DFT results

According to r²SCAN, MnFeIrAl (No. 216) has an ε2 at 0.5 eV excluding the intraband (Drude) term of 51, an ε2 at 0.75 eV excluding the intraband (Drude) term of 41, an ε2 at 1 eV excluding the intraband (Drude) term of 28, an ε2 at 1.25 eV excluding the intraband (Drude) term of 21, an ε2 at 1.5 eV excluding the intraband (Drude) term of 20 and an ε2 at 2 eV excluding the intraband (Drude) term of 23.
At the r²SCAN level, Ba3Cu2Zn2P4 (No. 164) shows an ε2 at 0.5 eV excluding the intraband (Drude) term of 0.20, an ε2 at 0.75 eV excluding the intraband (Drude) term of 0.08, an ε2 at 1 eV excluding the intraband (Drude) term of 0.27, an ε2 at 1.25 eV excluding the intraband (Drude) term of 2.0, an ε2 at 1.5 eV excluding the intraband (Drude) term of 2.4 and an ε2 at 2 eV excluding the intraband (Drude) term of 10.
According to r²SCAN, ScCuSn (No. 186) has an ε2 at 3 eV excluding the intraband (Drude) term of 13 and an ε2 at 5 eV excluding the intraband (Drude) term of 11.
According to r²SCAN, MoCoB3 (No. 63) has an ε2 at 0.5 eV excluding the intraband (Drude) term of 58, an ε2 at 0.75 eV excluding the intraband (Drude) term of 44, an ε2 at 1 eV excluding the intraband (Drude) term of 47, an ε2 at 1.25 eV excluding the intraband (Drude) term of 49, an ε2 at 1.5 eV excluding the intraband (Drude) term of 40 and an ε2 at 2 eV excluding the intraband (Drude) term of 27.
According to r²SCAN, ScZnAl2 (No. 63) has an ε2 at 0.5 eV excluding the intraband (Drude) term of 46, an ε2 at 0.75 eV excluding the intraband (Drude) term of 37, an ε2 at 1 eV excluding the intraband (Drude) term of 32, an ε2 at 1.25 eV excluding the intraband (Drude) term of 31, an ε2 at 1.5 eV excluding the intraband (Drude) term of 28 and an ε2 at 2 eV excluding the intraband (Drude) term of 27.
At the r²SCAN level, Sc3Ni2Zn (No. 123) shows an ε2 at 0.5 eV excluding the intraband (Drude) term of 61, an ε2 at 0.75 eV excluding the intraband (Drude) term of 30, an ε2 at 1 eV excluding the intraband (Drude) term of 18, an ε2 at 1.25 eV excluding the intraband (Drude) term of 13, an ε2 at 1.5 eV excluding the intraband (Drude) term of 9.1 and an ε2 at 2 eV excluding the intraband (Drude) term of 6.6.
According to r²SCAN, Ag5ZnSb (No. 123) has an ε2 at 3 eV excluding the intraband (Drude) term of 6.0 and an ε2 at 5 eV excluding the intraband (Drude) term of 4.4.
At the r²SCAN level, Ca4ScSn3 (I4/mcm) shows an ε2 at 0.5 eV excluding the intraband (Drude) term of 1.2, an ε2 at 0.75 eV excluding the intraband (Drude) term of 3.2, an ε2 at 1 eV excluding the intraband (Drude) term of 6.6, an ε2 at 1.25 eV excluding the intraband (Drude) term of 13, an ε2 at 1.5 eV excluding the intraband (Drude) term of 16 and an ε2 at 2 eV excluding the intraband (Drude) term of 18.
According to r²SCAN, Mg5PdGa4 (No. 123) has an ε2 at 3 eV excluding the intraband (Drude) term of 13 and an ε2 at 5 eV excluding the intraband (Drude) term of 2.2.
According to r²SCAN, MgPd5Te (No. 123) has an ε2 at 3 eV excluding the intraband (Drude) term of 10 and an ε2 at 5 eV excluding the intraband (Drude) term of 5.0.
According to r2SCAN+rVV10, Sn3AsSe2 (No. 139) has an ε2 at 3 eV excluding the intraband (Drude) term of 18 and an ε2 at 5 eV excluding the intraband (Drude) term of 3.9.
According to r²SCAN, La4Mg3Rh2 (No. 10) has an ε2 at 3 eV excluding the intraband (Drude) term of 9.7 and an ε2 at 5 eV excluding the intraband (Drude) term of 6.0.
At the r²SCAN level, MgInGa4 (F-43m) shows an ε2 at 3 eV excluding the intraband (Drude) term of 5.5 and an ε2 at 5 eV excluding the intraband (Drude) term of 0.97.
At the r²SCAN level, PdZn2Al (No. 194) shows an ε2 at 3 eV excluding the intraband (Drude) term of 18 and an ε2 at 5 eV excluding the intraband (Drude) term of 5.2.
At the r²SCAN level, HfTiN2 (P63/mmc) shows an ε2 at 0.5 eV excluding the intraband (Drude) term of 9.3, an ε2 at 0.75 eV excluding the intraband (Drude) term of 19, an ε2 at 1 eV excluding the intraband (Drude) term of 29, an ε2 at 1.25 eV excluding the intraband (Drude) term of 37, an ε2 at 1.5 eV excluding the intraband (Drude) term of 38 and an ε2 at 2 eV excluding the intraband (Drude) term of 28.
According to r²SCAN, NbRhAl (No. 194) has an ε2 at 3 eV excluding the intraband (Drude) term of 14 and an ε2 at 5 eV excluding the intraband (Drude) term of 11.
At the r²SCAN level, Ca3ZnIn3Ge2 (No. 189) shows an ε2 at 0.5 eV excluding the intraband (Drude) term of 10, an ε2 at 0.75 eV excluding the intraband (Drude) term of 15, an ε2 at 1 eV excluding the intraband (Drude) term of 29, an ε2 at 1.25 eV excluding the intraband (Drude) term of 39, an ε2 at 1.5 eV excluding the intraband (Drude) term of 33 and an ε2 at 2 eV excluding the intraband (Drude) term of 33.
At the r²SCAN level, Ti6Ir5Cu (No. 65) shows an ε2 at 0.5 eV excluding the intraband (Drude) term of 60, an ε2 at 0.75 eV excluding the intraband (Drude) term of 41, an ε2 at 1 eV excluding the intraband (Drude) term of 30, an ε2 at 1.25 eV excluding the intraband (Drude) term of 32, an ε2 at 1.5 eV excluding the intraband (Drude) term of 27 and an ε2 at 2 eV excluding the intraband (Drude) term of 20.
At the r²SCAN level, Ir2CuGa2 (P4/mbm) shows an ε2 at 3 eV excluding the intraband (Drude) term of 8.2 and an ε2 at 5 eV excluding the intraband (Drude) term of 9.0.
According to r²SCAN, TaV3C (No. 62) has an ε2 at 0.5 eV excluding the intraband (Drude) term of 72, an ε2 at 0.75 eV excluding the intraband (Drude) term of 46, an ε2 at 1 eV excluding the intraband (Drude) term of 41, an ε2 at 1.25 eV excluding the intraband (Drude) term of 37, an ε2 at 1.5 eV excluding the intraband (Drude) term of 32 and an ε2 at 2 eV excluding the intraband (Drude) term of 25.
At the r²SCAN level, LiTiTe2 (No. 164) shows an ε2 at 3 eV excluding the intraband (Drude) term of 8.3 and an ε2 at 5 eV excluding the intraband (Drude) term of 6.1.
At the r²SCAN level, Zr2TcPd (No. 225) shows an ε2 at 0.5 eV excluding the intraband (Drude) term of 34, an ε2 at 0.75 eV excluding the intraband (Drude) term of 31, an ε2 at 1 eV excluding the intraband (Drude) term of 39, an ε2 at 1.25 eV excluding the intraband (Drude) term of 44, an ε2 at 1.5 eV excluding the intraband (Drude) term of 30 and an ε2 at 2 eV excluding the intraband (Drude) term of 22.
According to r²SCAN, Co3CuN (Pm-3m) has an ε2 at 0.5 eV excluding the intraband (Drude) term of 32, an ε2 at 0.75 eV excluding the intraband (Drude) term of 27, an ε2 at 1 eV excluding the intraband (Drude) term of 31, an ε2 at 1.25 eV excluding the intraband (Drude) term of 27, an ε2 at 1.5 eV excluding the intraband (Drude) term of 16 and an ε2 at 2 eV excluding the intraband (Drude) term of 24.
According to r²SCAN, Ta3FeRu2 (No. 65) has an ε2 at 3 eV excluding the intraband (Drude) term of 22 and an ε2 at 5 eV excluding the intraband (Drude) term of 15.